DFT results

| compound | symmetry | system | theory | remark | emission FWHM at room temperature for electron capture in charge state 0 [eV] |
|---|---|---|---|---|---|
| high-temperature clinoenstatite (magnesium metasilicate) | No. 15 | point defect Li(Mg), Wyckoff 4e, x = 0, y = 0.74, z = 0.25 | r2SCAN with HSE06 band edges | further charges may be stable | 0.84 |